{"formula": "trigonal RbCd₂SbTe", "sg": "P3m1", "case": "temperature: 600", "xc": "PET-MAD, anharmonic (SCPH), on a structure that the potential relaxed and DFT didn't", "SCPH phonon free energy at 600 K using a machine learning interatomic potential [meV/atom]": -264.5, "MLP-based SCPH phonon entropy S_ph at 600 K [J/(mol K)]": 337.0, "dynamical stabilization temperature (SCPH, machine-learned potential) [K]": 0.0}
{"formula": "trigonal Mg₂AgSbTe", "sg": "P3m1", "case": "temperature: 600", "xc": "PET-MAD, anharmonic (SCPH), on a structure that the potential relaxed and DFT didn't", "SCPH phonon free energy at 600 K using a machine learning interatomic potential [meV/atom]": -219.2, "MLP-based SCPH phonon entropy S_ph at 600 K [J/(mol K)]": 297.5, "dynamical stabilization temperature (SCPH, machine-learned potential) [K]": 830}